Calculated properties

r²SCAN gives BaZnCr2O8 (space group R-3) a √⟨u_c²⟩ of Ba at 298 K of 0.116 Å, a r.m.s. amplitude of thermal vibration of Ba transverse to the c-axis at T = 298 K of 0.101 Å, a √⟨u_c²⟩ of Zn at 298 K of 0.103 Å, a r.m.s. amplitude of thermal vibration of Zn transverse to the c-axis at T = 298 K of 0.091 Å, a √⟨u_c²⟩ of Cr at 298 K of 0.088 Å and a r.m.s. amplitude of thermal vibration of Cr transverse to the c-axis at T = 298 K of 0.080 Å.
r²SCAN gives Zr2Ga3 (space group Fdd2) a Zr a-axis RMS displacement at 298 K of 0.067 Å, a u_rms(Zr) along b at 298 K of 0.067 Å, a √⟨u_c²⟩ of Zr at 298 K of 0.068 Å, a Ga a-axis RMS displacement at 298 K of 0.078 Å, a u_rms(Ga) along b at 298 K of 0.078 Å and a √⟨u_c²⟩ of Ga at 298 K of 0.082 Å.